Formula & Symmetry & Functional & Formation energy from the elements [eV/atom] \\
\hline
TlIn3F10 & Pmma & r2SCAN meta-GGA & -2.71 \\
AsLiOPu & P4/nmm, No. 129 & r2SCAN meta-GGA & -1.99 \\